According to MACE-MPA-0 (machine-learned potential), Al5Ir2Nb (space group I4/mmm) has a lowest optical-branch frequency at the BZ center (negative for an imaginary mode) of 93.14 cm⁻¹. According to r²SCAN+U, BaMn(PO4)2 (space group P-3) has a convex hull distance ΔE_hull of 0.0 meV per atom and a mass density of 4.17 g/cm3.